compound	space group	case	theory	remark	result
GeO2	C2	holes	HSE06+SOC	The holes are so heavy that they may hop rather than move in bands, which the calculation assumes	Seebeck coefficient at 600 K and a carrier concentration of 1e+18 cm⁻³ 815 μV/K; Seebeck coefficient at 600 K and a carrier concentration of 1e+19 cm⁻³ 616 μV/K; Seebeck coefficient at 600 K and a carrier concentration of 1e+20 cm⁻³ 418 μV/K; Seebeck coefficient at 600 K and a carrier concentration of 1e+21 cm⁻³ 224 μV/K
BaSrMgWO6	F-43m	holes	r2SCAN+SOC	-	Seebeck coefficient at 600 K and a carrier concentration of 1e+18 cm⁻³ 818 μV/K; Seebeck coefficient at 600 K and a carrier concentration of 1e+19 cm⁻³ 620 μV/K; Seebeck coefficient at 600 K and a carrier concentration of 1e+20 cm⁻³ 422 μV/K; Seebeck coefficient at 600 K and a carrier concentration of 1e+21 cm⁻³ 226 μV/K
CaMgSe4Sr2	P2/m	n-type carriers	r2SCAN+SOC	-	Seebeck coefficient at 600 K and a carrier concentration of 1e+18 cm⁻³ -575 μV/K; Seebeck coefficient at 600 K and a carrier concentration of 1e+19 cm⁻³ -378 μV/K; Seebeck coefficient at 600 K and a carrier concentration of 1e+20 cm⁻³ -195 μV/K; Seebeck coefficient at 600 K and a carrier concentration of 1e+21 cm⁻³ -65 μV/K
AlN	Fm-3m	electrons	HSE06+SOC	-	Seebeck coefficient at 600 K and a carrier concentration of 1e+18 cm⁻³ -567 μV/K; Seebeck coefficient at 600 K and a carrier concentration of 1e+19 cm⁻³ -370 μV/K; Seebeck coefficient at 600 K and a carrier concentration of 1e+20 cm⁻³ -186 μV/K; Seebeck coefficient at 600 K and a carrier concentration of 1e+21 cm⁻³ -70 μV/K
C10H16Li4N2O10	P-1	n-type carriers	HSE06+SOC	The electrons are so heavy that they may hop rather than move in bands, which the calculation assumes	Seebeck coefficient at 600 K and a carrier concentration of 1e+18 cm⁻³ -769 μV/K; Seebeck coefficient at 600 K and a carrier concentration of 1e+19 cm⁻³ -571 μV/K; Seebeck coefficient at 600 K and a carrier concentration of 1e+20 cm⁻³ -371 μV/K; Seebeck coefficient at 600 K and a carrier concentration of 1e+21 cm⁻³ -163 μV/K
double perovskite Ba2ScTaO6	Fm-3m	holes	HSE06+SOC	-	Seebeck coefficient at 600 K and a carrier concentration of 1e+18 cm⁻³ 815 μV/K; Seebeck coefficient at 600 K and a carrier concentration of 1e+19 cm⁻³ 617 μV/K; Seebeck coefficient at 600 K and a carrier concentration of 1e+20 cm⁻³ 419 μV/K; Seebeck coefficient at 600 K and a carrier concentration of 1e+21 cm⁻³ 223 μV/K
Y2GeTaN5	Cmc21	holes	HSE06+SOC	-	Seebeck coefficient at 600 K and a carrier concentration of 1e+18 cm⁻³ 578 μV/K; Seebeck coefficient at 600 K and a carrier concentration of 1e+19 cm⁻³ 382 μV/K; Seebeck coefficient at 600 K and a carrier concentration of 1e+20 cm⁻³ 201 μV/K; Seebeck coefficient at 600 K and a carrier concentration of 1e+21 cm⁻³ 79 μV/K
Ga2S2Te	I4_1md	n-type carriers	r2SCAN+SOC	-	Seebeck coefficient at 600 K and a carrier concentration of 1e+18 cm⁻³ -625 μV/K; Seebeck coefficient at 600 K and a carrier concentration of 1e+19 cm⁻³ -427 μV/K; Seebeck coefficient at 600 K and a carrier concentration of 1e+20 cm⁻³ -239 μV/K; Seebeck coefficient at 600 K and a carrier concentration of 1e+21 cm⁻³ -85 μV/K
CaLu2O4	Pnma	hole carriers	r2SCAN+SOC	-	Seebeck coefficient at 600 K and a carrier concentration of 1e+18 cm⁻³ 752 μV/K; Seebeck coefficient at 600 K and a carrier concentration of 1e+19 cm⁻³ 554 μV/K; Seebeck coefficient at 600 K and a carrier concentration of 1e+20 cm⁻³ 358 μV/K; Seebeck coefficient at 600 K and a carrier concentration of 1e+21 cm⁻³ 175 μV/K
La3SbN2	Pmmn	holes	r2SCAN+SOC	The undoped crystal's own electrons and holes change the coefficient by 10 μV/K or more up to 10¹⁸ per cm³ at 300 K, up to 10¹⁹ at 600 K and up to 10²⁰ at 900 K, and the second set's often at heavier doping and lower temperature too. Those values hang on the gap, and on giving electrons and holes the same relaxation time. r2SCAN usually makes a gap too narrow. HSE06 gives these bands a gap of 0.25 eV	Seebeck coefficient at 600 K and a carrier concentration of 1e+18 cm⁻³ 34 μV/K; Seebeck coefficient at 600 K and a carrier concentration of 1e+19 cm⁻³ 182 μV/K; Seebeck coefficient at 600 K and a carrier concentration of 1e+20 cm⁻³ 144 μV/K
CsFO7P2Si	P2_1	hole carriers	HSE06+SOC	The holes are so heavy that they may hop rather than move in bands, which the calculation assumes	Seebeck coefficient at 600 K and a carrier concentration of 1e+18 cm⁻³ 792 μV/K; Seebeck coefficient at 600 K and a carrier concentration of 1e+19 cm⁻³ 594 μV/K; Seebeck coefficient at 600 K and a carrier concentration of 1e+20 cm⁻³ 395 μV/K; Seebeck coefficient at 600 K and a carrier concentration of 1e+21 cm⁻³ 193 μV/K
Cd2CuGaS4	Cm	n-type carriers	r2SCAN+SOC	The undoped crystal's own electrons and holes change the coefficient by 10 μV/K or more up to 10¹⁸ per cm³ at 600 K and up to 10¹⁹ at 900 K, and the second set's often at heavier doping and lower temperature too. Those values hang on the gap, and on giving electrons and holes the same relaxation time. r2SCAN usually makes a gap too narrow. HSE06 gives these bands a gap of 1.13 eV	Seebeck coefficient at 600 K and a carrier concentration of 1e+18 cm⁻³ -184 μV/K; Seebeck coefficient at 600 K and a carrier concentration of 1e+19 cm⁻³ -165 μV/K; Seebeck coefficient at 600 K and a carrier concentration of 1e+20 cm⁻³ -66 μV/K
Ge3SeTe2	Pmmn	n-type carriers	r2SCAN+SOC	The undoped crystal's own electrons and holes change the coefficient by 10 μV/K or more up to 10¹⁸ per cm³ at 300 K, up to 10¹⁹ at 600 K and up to 10²⁰ at 900 K, and the second set's often at heavier doping and lower temperature too. Those values, of which some even have their sign reversed, hang on the gap, and on giving electrons and holes the same relaxation time. r2SCAN usually makes a gap too narrow. HSE06 gives these bands a gap of 0.44 eV	Seebeck coefficient at 600 K and a carrier concentration of 1e+19 cm⁻³ -274 μV/K; Seebeck coefficient at 600 K and a carrier concentration of 1e+20 cm⁻³ -267 μV/K; Seebeck coefficient at 600 K and a carrier concentration of 1e+21 cm⁻³ -127 μV/K
AsOYZn	P4/nmm	hole carriers	r2SCAN+SOC	-	Seebeck coefficient at 600 K and a carrier concentration of 1e+18 cm⁻³ 666 μV/K; Seebeck coefficient at 600 K and a carrier concentration of 1e+19 cm⁻³ 469 μV/K; Seebeck coefficient at 600 K and a carrier concentration of 1e+20 cm⁻³ 277 μV/K; Seebeck coefficient at 600 K and a carrier concentration of 1e+21 cm⁻³ 104 μV/K
Ge3Se2Te	P3m1	hole carriers	HSE06+SOC	-	Seebeck coefficient at 600 K and a carrier concentration of 1e+18 cm⁻³ 464 μV/K; Seebeck coefficient at 600 K and a carrier concentration of 1e+19 cm⁻³ 358 μV/K; Seebeck coefficient at 600 K and a carrier concentration of 1e+20 cm⁻³ 176 μV/K; Seebeck coefficient at 600 K and a carrier concentration of 1e+21 cm⁻³ 75 μV/K
NaIO2F2	Cmcm	holes	r2SCAN+SOC	-	Seebeck coefficient at 600 K and a carrier concentration of 1e+18 cm⁻³ 843 μV/K; Seebeck coefficient at 600 K and a carrier concentration of 1e+19 cm⁻³ 644 μV/K; Seebeck coefficient at 600 K and a carrier concentration of 1e+20 cm⁻³ 446 μV/K; Seebeck coefficient at 600 K and a carrier concentration of 1e+21 cm⁻³ 245 μV/K
Ca2Na3O6Ta	Fddd	hole carriers	r2SCAN+SOC	-	Seebeck coefficient at 600 K and a carrier concentration of 1e+18 cm⁻³ 824 μV/K; Seebeck coefficient at 600 K and a carrier concentration of 1e+19 cm⁻³ 626 μV/K; Seebeck coefficient at 600 K and a carrier concentration of 1e+20 cm⁻³ 428 μV/K; Seebeck coefficient at 600 K and a carrier concentration of 1e+21 cm⁻³ 232 μV/K
magnesium niobate	Pbcn	n-type carriers	HSE06+SOC	The electrons are so heavy that they may hop rather than move in bands, which the calculation assumes	Seebeck coefficient at 600 K and a carrier concentration of 1e+18 cm⁻³ -814 μV/K; Seebeck coefficient at 600 K and a carrier concentration of 1e+19 cm⁻³ -616 μV/K; Seebeck coefficient at 600 K and a carrier concentration of 1e+20 cm⁻³ -418 μV/K; Seebeck coefficient at 600 K and a carrier concentration of 1e+21 cm⁻³ -222 μV/K
Y2Se2S	Cmcm	holes	HSE06+SOC	-	Seebeck coefficient at 600 K and a carrier concentration of 1e+18 cm⁻³ 524 μV/K; Seebeck coefficient at 600 K and a carrier concentration of 1e+19 cm⁻³ 328 μV/K; Seebeck coefficient at 600 K and a carrier concentration of 1e+20 cm⁻³ 152 μV/K; Seebeck coefficient at 600 K and a carrier concentration of 1e+21 cm⁻³ 56 μV/K
PbSr2	Pnma	n-type carriers	HSE06+SOC	-	Seebeck coefficient at 600 K and a carrier concentration of 1e+18 cm⁻³ -133 μV/K; Seebeck coefficient at 600 K and a carrier concentration of 1e+19 cm⁻³ -134 μV/K; Seebeck coefficient at 600 K and a carrier concentration of 1e+20 cm⁻³ -133 μV/K
orthorhombic strontium orthosilicate	-	hole carriers	r2SCAN+SOC	-	Seebeck coefficient at 600 K and a carrier concentration of 1e+18 cm⁻³ 773 μV/K; Seebeck coefficient at 600 K and a carrier concentration of 1e+19 cm⁻³ 575 μV/K; Seebeck coefficient at 600 K and a carrier concentration of 1e+20 cm⁻³ 379 μV/K; Seebeck coefficient at 600 K and a carrier concentration of 1e+21 cm⁻³ 194 μV/K
pyrite-type nickel diarsenide	Pa-3	n-type carriers	HSE06+SOC	-	Seebeck coefficient at 600 K and a carrier concentration of 1e+18 cm⁻³ 49 μV/K; Seebeck coefficient at 600 K and a carrier concentration of 1e+19 cm⁻³ 49 μV/K; Seebeck coefficient at 600 K and a carrier concentration of 1e+20 cm⁻³ 48 μV/K; Seebeck coefficient at 600 K and a carrier concentration of 1e+21 cm⁻³ 12 μV/K
NaClO4·2H2O	P-1	electrons	r2SCAN+SOC	-	Seebeck coefficient at 600 K and a carrier concentration of 1e+18 cm⁻³ -514 μV/K; Seebeck coefficient at 600 K and a carrier concentration of 1e+19 cm⁻³ -318 μV/K; Seebeck coefficient at 600 K and a carrier concentration of 1e+20 cm⁻³ -139 μV/K
Ga5P3Se3	Pmm2	n-type carriers	HSE06+SOC	-	Seebeck coefficient at 600 K and a carrier concentration of 1e+18 cm⁻³ -451 μV/K; Seebeck coefficient at 600 K and a carrier concentration of 1e+19 cm⁻³ -267 μV/K; Seebeck coefficient at 600 K and a carrier concentration of 1e+20 cm⁻³ -153 μV/K; Seebeck coefficient at 600 K and a carrier concentration of 1e+21 cm⁻³ -81 μV/K